Simulation summary

Calculations on AgLa₆Te₅ (C2/m, no. 12) with r²SCAN+rVV10 yield a nearest-neighbour bond length d(Ag–La) of 3.15 Å and a nearest-neighbour bond length d(La–Te) of 3.22 Å. Calculations on GeNiRhZn (I4̄m2, no. 119) with r2SCAN meta-GGA yield a per-atom electron population of the occupied Ge(4s) states of 1.5, an occupied Ge 4s band centre relative to EF of -10.15 eV, a per-atom electron population of the occupied Ge(4p) states of 3.2 and an occupied Ge 4p band centre relative to EF of -4.93 eV. Calculations on La2CoCu (P21/m) with r2SCAN meta-GGA yield a ρλ figure of merit along the worst transport axis of 32.4 ×10⁻¹⁶ Ω m². With optB88-vdW, we obtain for half-Heusler GePtTi (applied [001]–[110] shear of +3.6%) a calculated VBM–CBM gap of 0.8 eV. Calculations on LiCaCuSn2Te4 (R3m) with HSE06 hybrid DFT yield a calculated smallest direct gap of 1.20 eV, a calculated band gap with SOC of 1.05 eV, a density of 5.51 g/cc and an E_hull (compound itself excluded from the hull) of 55 meV atom⁻¹. Calculations on C₈H₁₀ (P2₁/c, no. 14) (at a pressure of 2 GPa) with rVV10 yield a calculated lowest direct bandgap of 3.944 eV. With r2SCAN meta-GGA, we obtain for CCr₂ (Pnma, no. 62) a Drude plasma frequency of 2.46 eV, a √⟨v_F²⟩ of 1.86 ×10⁵ m/s, a resistivity–mean free path product (ρλ) of 16.1 ×10⁻¹⁶ Ω m², a plasma frequency along the direction where it is lowest of 2.19 eV, a maximum Drude plasma frequency of 2.74 eV and a product of resistivity and electron mean free path along the most favourable axis of 13.1 ×10⁻¹⁶ Ω m². Calculations on PrPt (Pnma) with r2SCAN meta-GGA yield a N(EF) of 0.54 per eV per atom.